DFT results

Compound, Space group, Functional, Conventional cell volume [Å³], Number of atoms in the cell
RbLiO, Pnma, optB86b-vdW, 202.2, 12